Q: What does LDA give for HfMnB4 (P6/mmm, no. 191)?
A: The inverse absorption coefficient α⁻¹ at 30.4 nm from time-dependent density functional theory is 12.9 nm, the inverse absorption coefficient α⁻¹ at 58.4 nm from time-dependent density functional theory is 7.4 nm, the reflectivity at 30.4 nm (TDDFT) is 1.64 % and the reflectivity at 58.4 nm (TDDFT) is 30.0 %.

Q: What does r2SCAN give for Re2Os4AlB5 (P-6m2)?
A: The inverse absorption coefficient α⁻¹ at 30.4 nm from time-dependent density functional theory is 27.6 nm, the inverse absorption coefficient α⁻¹ at 58.4 nm from time-dependent density functional theory is 5.2 nm, the reflectivity at 30.4 nm (TDDFT) is 1.06 % and the reflectivity at 58.4 nm (TDDFT) is 34.0 %.

Task: estimate the LDA result for LuCrB4 (Cmmm).
Answer: inverse absorption coefficient α⁻¹ at 30.4 nm from time-dependent density functional theory 12.7 nm, inverse absorption coefficient α⁻¹ at 58.4 nm from time-dependent density functional theory 9.3 nm, reflectivity at 30.4 nm (TDDFT) 2.06 % and reflectivity at 58.4 nm (TDDFT) 23.9 %

Q: What does LDA give for NaEuPt6B2 (P6/mmm, no. 191)?
A: The inverse absorption coefficient α⁻¹ at 30.4 nm from time-dependent density functional theory is 11.4 nm, the inverse absorption coefficient α⁻¹ at 58.4 nm from time-dependent density functional theory is 6.5 nm, the reflectivity at 30.4 nm (TDDFT) is 2.07 % and the reflectivity at 58.4 nm (TDDFT) is 12.6 %.

Q: What does LDA give for Re4Tc (Cmcm, no. 63)?
A: The inverse absorption coefficient α⁻¹ at 30.4 nm from time-dependent density functional theory is 25.2 nm, the inverse absorption coefficient α⁻¹ at 58.4 nm from time-dependent density functional theory is 4.1 nm, the reflectivity at 30.4 nm (TDDFT) is 0.23 % and the reflectivity at 58.4 nm (TDDFT) is 46.9 %.

Q: What does LDA give for MgRh6B4 (P-6m2, no. 187)?
A: The inverse absorption coefficient α⁻¹ at 30.4 nm from time-dependent density functional theory is 13.8 nm, the inverse absorption coefficient α⁻¹ at 58.4 nm from time-dependent density functional theory is 6.0 nm, the reflectivity at 30.4 nm (TDDFT) is 1.64 % and the reflectivity at 58.4 nm (TDDFT) is 20.2 %.

Task: estimate the LDA result for Cs2KYCl6 (Fm-3m, no. 225).
Answer: inverse absorption coefficient α⁻¹ at 30.4 nm from time-dependent density functional theory 93.1 nm, inverse absorption coefficient α⁻¹ at 58.4 nm from time-dependent density functional theory 14.5 nm, reflectivity at 30.4 nm (TDDFT) 0.44 %, reflectivity at 58.4 nm (TDDFT) 4.3 % and ratio of the absorption depth at 30.4 nm to that at 58.4 nm 6.4

Task: estimate the LDA result for Pt2B (Pnnm, no. 58).
Answer: inverse absorption coefficient α⁻¹ at 30.4 nm from time-dependent density functional theory 10.5 nm, inverse absorption coefficient α⁻¹ at 58.4 nm from time-dependent density functional theory 5.6 nm, reflectivity at 30.4 nm (TDDFT) 2.73 % and reflectivity at 58.4 nm (TDDFT) 20.6 %